DFT results

When a (110)-oriented AsPSnZn surface in I2$_1$2$_1$2$_1$ is calculated with band alignment (HSE06, as a correction to r2SCAN+rVV10), the HSE06 limiting barrier height for carriers from CdTe is -0.39 eV, the VBO for holes coming from CdTe (HSE06, most stable face) is -0.39 eV and the HSE06 CBO vs. CdTe at the lowest-energy facet is 0.02 eV.